Computed values

[harmonic phonons (r²SCAN+U, with PBEsol+U's Born charges)] Ac2FeAlO6 (space group P4/nbm, #125): r2SCAN+U top-to-bottom frequency ratio of the first phonon gap (1 if gapless) = 1, phonon zero-point energy EZP from r2SCAN with a Hubbard U correction = 60.5 meV/atom, S_vib (298 K, r2SCAN+U) = 213 J/(mol K), harmonic isochoric heat capacity at 298 K from r2SCAN with a Hubbard U correction = 198 J/(mol K)